1. TiV2C3 in P-3m1, spin-orbit: if heavy: r2SCAN with the coupling to phonons Sommerfeld coefficient γ (r2SCAN, SOC-corrected where applicable) 11.02 mJ/(mol K²)
2. PtTe2 in No. 164: Eliashberg theory (on r2SCAN's linear response, with PBEsol's spin-orbit correction) (remark: relaxed again to a c axis 7% longer than its try's) Sommerfeld coefficient γ (r2SCAN, SOC-corrected where applicable) 3.69 mJ/(mol K²), T_c (anisotropic Eliashberg, r2SCAN, any SOC correction included) 0.0 K, electron-phonon coupling parameter λ_el-ph 0.35, superconducting transition temperature from isotropic Eliashberg theory 0.0 K
3. Ho3N2Se in No. 194: r2SCAN with the coupling to phonons Sommerfeld coefficient γ (r2SCAN, SOC-corrected where applicable) 3.26 mJ/(mol K²)
4. Ti2Pd3 in No. 63: r2SCAN with the coupling to phonons Sommerfeld coefficient γ (r2SCAN, SOC-corrected where applicable) 10.61 mJ/(mol K²)
5. MgNbB4 in P6/mmm, spin-orbit: if heavy: r2SCAN with the coupling to phonons Sommerfeld coefficient γ (r2SCAN, SOC-corrected where applicable) 7.06 mJ/(mol K²)
6. V3B7 in No. 175, spin-orbit: if heavy: r2SCAN with the coupling to phonons Sommerfeld coefficient γ (r2SCAN, SOC-corrected where applicable) 6.79 mJ/(mol K²)
7. ScAl4Ti5N10 in No. 156, spin-orbit: if heavy: r2SCAN with the coupling to phonons Sommerfeld coefficient γ (r2SCAN, SOC-corrected where applicable) 18.09 mJ/(mol K²)
8. Sc2Ti2N3 in R-3m, spin-orbit: if heavy: r2SCAN with the coupling to phonons Sommerfeld coefficient γ (r2SCAN, SOC-corrected where applicable) 7.75 mJ/(mol K²)
9. Ca2Mg3In in No. 166: r2SCAN with the coupling to phonons Sommerfeld coefficient γ (r2SCAN, SOC-corrected where applicable) 11.06 mJ/(mol K²)
10. Ti2TaSn in No. 63: Eliashberg theory (on r2SCAN's linear response, with PBEsol's spin-orbit correction) Sommerfeld coefficient γ (r2SCAN, SOC-corrected where applicable) 12.61 mJ/(mol K²), T_c (anisotropic Eliashberg, r2SCAN, any SOC correction included) 1.3 K, r2SCAN e-ph coupling parameter λ (incl. SOC correction, if any) 0.49, r2SCAN superconducting transition temperature from isotropic Eliashberg theory including any spin-orbit correction 1.2 K, relative spread of the superconducting gap over the Fermi surface (r2SCAN, with any SOC correction) 30 %, clean-limit λ_L (r2SCAN, SOC-corrected where applicable) 81 nm
11. Sc2O in No. 141: r2SCAN with the coupling to phonons Sommerfeld coefficient γ (r2SCAN, SOC-corrected where applicable) 3.33 mJ/(mol K²)
12. Ni3N in No. 182: r2SCAN with the coupling to phonons Sommerfeld coefficient γ (r2SCAN, SOC-corrected where applicable) 7.23 mJ/(mol K²)